Computed values

r2SCAN run on Zn7Cu2 [No. 162] finished: ⟨q_Bader⟩(Cu) = -0.14 e, ⟨q_Bader⟩(Zn) = 0.04 e
r2SCAN with HSE06 band edges run on ordered ZnSe0.75S0.25 [No. 160], H_i, in the growth that favours it most finished: defect formation energy with E_F halfway between the VBM and CBM = 2.00 eV
MACE-MPA-0 (machine-learned potential) run on V2Hf2C3 [R3m] finished: Hill-averaged shear modulus G_H = 98.81 GPa, E_Hill = 257.6 GPa, elastic modulus C11 = 411.3 GPa, elastic modulus C12 = 136.8 GPa, elastic modulus C13 = 151.2 GPa, elastic modulus C33 = 288.8 GPa
r2SCAN+SOC run on weberite-type TaY3O7 [No. 20], positive charge carriers (holes) finished: maximum PF/τ at 300 K with a Seebeck coefficient of at least 100 μV/K in magnitude = 6.6 ×10¹⁰ W/(m K² s)
r2SCAN run on FeCu2GeSe4 [No. 121] finished: specific heat at constant volume at 298 K = 0.331 J g⁻¹ K⁻¹
r2SCAN run on Co2YAs2 [No. 129] finished: L* = 74, a* (CIELAB colour) = -2, CIE 1976 b* coordinate = 7, chroma (C*_ab) = 8
r2SCAN run on AgCsSiC [No. 40] (remark: doubtful) finished: directional harmonic mean hole mass ⟨1/m_h*⟩⁻¹ = 2.918 m_0
r2SCAN run on Co2RuIr2 [C2/m] finished: absolute value of the spin moment μ_S at the Co site (SOC included) = 1.79 Bohr magnetons